Computed values

10H-ZnS in P63mc, Al on Zn's site, site 2a at 0 0 0.2; r2SCAN with HSE06 band edges; (0/+) CTL above the VBM 3.34 eV; (0/+) CTL below the CBM 0.04 eV [experimental value: ZnS (phase not stated): defect level below the conduction band = 100 meV (for Al, donor), defect level below the conduction band = 0.18 eV (for Al, donor)]
Ga4Sn in I4/mmm; r2SCAN; ΔHf 0.1 eV atom⁻¹
Mg2AgAu9 in P4/mmm; r2SCAN; average QTAIM atomic volume of Mg 5.6 Å3; average QTAIM atomic volume of Ag 15.3 Å3; average QTAIM atomic volume of Au 20.2 Å3
hafnium(IV) oxide (HfO2) in Pca21, Mg_Hf–Sr_Hf center; HSE06; E_bind for (Mg_Hf–Sr_Hf)′′′′ formed from Mg_Hf′′ + Sr_Hf′′ (positive means attraction) -0.56 eV
Ru-1212 (RuGd-1212) in P4/mmm; HSE06; calculated minimum direct band gap 1.60 eV
Fe3(P2O7)2 in P21/c; r2SCAN+U; E_above_hull 22 meV atom⁻¹; crystal density 3.48 g/cc
Ni5Ga3 in Pbam; r2SCAN; ΔHf -0.4 eV atom⁻¹
tetragonal barium dioxide in I4/mmm, conduction electrons; HSE06+SOC; thermopower at 300 K for a doping level of 1e+18 cm⁻³ -438 uV/K; thermopower at 300 K for a doping level of 1e+19 cm⁻³ -244 uV/K; thermopower at 300 K for a doping level of 1e+20 cm⁻³ -86 uV/K
low-temperature tetragonal Pr2NiO4; r2SCAN; mean local plus induced spin moment per Ni atom 1.83 μ_B
K4Pb9 in P21/m; r2SCAN; ΔHf -0.3 eV atom⁻¹
ordered SnSe0.5S0.5 in Pmn21; r2SCAN and r2SCAN+rVV10 (remark: signs depend on the cell's orientation); clamped-ion electro-optic coefficient r33 0.19 pm/V; clamped-ion electro-optic coefficient r51 0.47 pm/V; clamped-ion electro-optic coefficient r13 0.41 pm/V; clamped-ion electro-optic coefficient r23 0.08 pm/V; clamped-ion electro-optic coefficient r42 0.09 pm/V
TaNbCSe2, sheet; v2-sregTM (remark: doubtful); E_vac − EF 5.1 eV
post-perovskite calcium metastannate; r2SCAN; E_above_hull 33 meV atom⁻¹; cohesive energy 5.24 eV atom⁻¹; crystal density 5.64 g/cc; heat of formation with spin-orbit effects included -2.463 eV atom⁻¹ [experimental value: CaSnO3 (perovskite type, Pnma): density = 5.572 g/cm³ (X-ray cell volume)]
TiPd12Al3 in P4/mmm; r2SCAN; small-sphere absorption in water over the 400–700 nm range 12 μm²/μm³; small-sphere absorption in water over the 700–1350 nm range 3.7 μm²/μm³
Fr2CuI5 in Fmmm; r2SCAN+rVV10; 3d orbital population per Cu atom (occupied states) 9.8; band center ε_3d − E_VBM of occupied Cu states -1.23 eV; 5p orbital population per I atom (occupied states) 5.4; band center ε_5p − E_VBM of occupied I states -1.97 eV
KAlSiO4 in I-4; r2SCAN+D3(BJ)-ATM; ΔHf -3.0 eV atom⁻¹ [experimental value: KAlSiO4 (kaliophilite): formation enthalpy = -2121.3 kJ/mol (298 K)]
C20H26N4NiO8 in P-1; r2SCAN+rVV10; effective mass of electrons at an angle of 5° to [110] 2.7 m0; effective mass of electrons at an angle of 10° to [1−10] 22 m0
Cu2AuAl2 in C2/m; r2SCAN; 3d orbital population per Cu atom (occupied states) 9.7; centroid of the occupied Cu 3d PDOS (EF = 0) -3.79 eV; 5d orbital population per Au atom (occupied states) 9.6; centroid of the occupied Au 5d PDOS (EF = 0) -6.18 eV; 3p orbital population per Al atom (occupied states) 2.6; centroid of the occupied Al 3p PDOS (EF = 0) -4.62 eV
KBa2Ta2VO9 in P-3m1; r2SCAN; average volume per atom 13 A^3/atom
Zr4RhCu in I422; r2SCAN; Re εr at 633 nm wavelength -6.7; imaginary permittivity ε″ at 633 nm 23
rhombohedral perovskite lanthanum gallium oxide, Mg_Ga; r2SCAN with HSE06 band edges; 300 K emission peak width (FWHM) for capture of a CBM electron by the 0 charge state 0.62 eV
Tl4VBr7 in C2/m; r2SCAN+U+rVV10; critical temperature for antiferromagnetic order 5.8 K; magnetic transition temperature (MFA) 38 K; paramagnetic Curie temperature θp -38 K; bandwidth of the spin-wave dispersion 9.8 meV; maximum spin wave speed c_max 7.6 km/s
NaSr2IO6 in P21/c, temperature: 300 K; r2SCAN; phonon frequency below which 50% of the heat is carried for a grain size of 100 nm 55 cm⁻¹; phonon frequency below which 90% of the heat is carried for a grain size of 100 nm 161 cm⁻¹
MgPo in Fm-3m; r2SCAN+rVV10; net spin moment 0.0 μB/atom